Computed values

SrCeCuSe4 (space group P21/m) was studied in r²SCAN+rVV10, where its unit cell volume (Z = 2) equals 342.2 Å³ and its volume per atom equals 24.44 Å³. EuIr9P5 (space group P63/mmc) was studied in PBE+U, where its unit cell volume (Z = 2) equals 498.0 Å³. Hf2Zn2In (space group P4/mbm) was studied in r2SCAN, where its unit cell volume (Z = 2) equals 184.2 Å³. NaScBi2O6 (space group R3) was studied in SevenNet-0 (machine-learned potential), where its unit cell volume (hexagonal axes) equals 435.5 Å³ and its number of atoms in the cell equals 30. RhPt5Cu2Al2 (space group Amm2) was studied in r2SCAN, where its unit cell volume (Z = 2) equals 278.0 Å³. PtSb2S4 (space group Pnma) was studied in r²SCAN+rVV10, where its unit cell volume equals 653.0 Å³ and its number of atoms in the cell equals 28. IrAl (space group P4/mmm) was studied in PBEsol, where its unit cell volume (2 atoms) equals 26.76 Å³. LiScO2 (lithium scandate) (space group I41/amd) was studied in HSE06, where its unit cell volume (Z = 4) equals 162.2 Å³ and its volume per atom equals 10.14 Å³. RuIrSi4 (space group R-3m) was studied in vdW-DF-cx (remark: doubtful: it relaxed to a cell whose proportions differ from the given one's by over 8%), where its unit cell volume (hexagonal axes) equals 274.4 Å³ and its number of formula units Z equals 3. Within r²SCAN+rVV10, PbPtS3 (space group Pnma) is found to have a unit cell volume (20 atoms) of 414.0 Å³. Within r2SCAN, Ca4MgIn (space group C2/m) is found to have a unit cell volume (12 atoms) of 408.2 Å³. tetragonal lanthanum oxyfluoride (space group P4/nmm) was studied in r2SCAN, where its unit cell volume (Z = 2) equals 96.82 Å³ and its volume per atom equals 16.14 Å³. Within AM05, Hf2Zr2CN3 (space group Pmmm) is found to have a unit cell volume (Z = 1) of 94.04 Å³. BaSrHf2O6 (space group Cmmm) was studied in r2SCAN, where its unit cell volume (20 atoms) equals 284.4 Å³ and its volume per atom equals 14.22 Å³. Within PET-OMat-S (machine-learned potential), AgAu2In (space group F222) is found to have a unit cell volume (16 atoms) of 302.0 Å³. Within vdW-DF-C09, Pb3SSe2 (space group P21/m) is found to have a unit cell volume (12 atoms) of 337.9 Å³ and a volume per atom of 28.16 Å³. Within PET-OMat-S (machine-learned potential), Zr2CrAu (space group Fm-3m) is found to have a unit cell volume (Z = 4) of 298.0 Å³. Hf6Os7Al16 (space group Fm-3m) was studied in r2SCAN, where its unit cell volume equals 1843 Å³, its number of atoms in the cell equals 116 and its volume per atom equals 15.89 Å³. Within LDA, MgCu2Ga (space group I-4m2) is found to have a unit cell volume (Z = 2) of 108.2 Å³. Within OFR2, Ti3NbAl2C2 (space group P3m1) is found to have a unit cell volume of 110.9 Å³ and a number of atoms in the cell of 8. Within AM05, Cu7Zn (space group P2/m) is found to have a unit cell volume of 91.23 Å³, a number of formula units Z of 1 and a volume per atom of 11.40 Å³. Within PET-OMat-S (machine-learned potential), Nb2Mn2Ni2AlGa (space group P-4m2) is found to have a unit cell volume of 108.1 Å³ and a number of formula units Z of 1. Within r²SCAN+rVV10, ZrSn2Se6 (space group P-3m1) is found to have a unit cell volume of 234.8 Å³, a number of atoms in the cell of 9 and a volume per atom of 26.09 Å³. Within r2SCAN, CuMnSbS4 (space group Imma) is found to have a unit cell volume of 549.9 Å³ and a number of atoms in the cell of 28. Ni3Pb (space group Pm-3m) was studied in PBEsol, where its unit cell volume (4 atoms) equals 52.72 Å³. Within PBE, Cu4Zn4AsP3 (space group P-43m) is found to have a unit cell volume of 189.9 Å³, a number of formula units Z of 1 and a volume per atom of 15.83 Å³. Mg2NbO3 (space group C2/m) was studied in HSE06, where its unit cell volume equals 118.4 Å³, its number of atoms in the cell equals 12 and its volume per atom equals 9.871 Å³. SrAu2SiSe4 (space group I222) was studied in HSE06, where its unit cell volume equals 439.1 Å³ and its number of formula units Z equals 2. Within HSE12s, La2CoRh2Ni (space group C2/m) (remark: doubtful: it relaxed to a cell whose proportions differ from the given one's by over 8%) is found to have a unit cell volume of 211.9 Å³ and a number of atoms in the cell of 12. Within r2SCAN, NaNbO3 (space group Fddd) is found to have a unit cell volume (Z = 16) of 1055 Å³. Within r2SCAN, U3Hf9Re2 (space group P63/mmc) is found to have a unit cell volume of 597.0 Å³ and a number of formula units Z of 2. Within HSE06, Ti2AgZn (space group I4/mmm) is found to have a unit cell volume of 129.9 Å³, a number of atoms in the cell of 8 and a volume per atom of 16.24 Å³.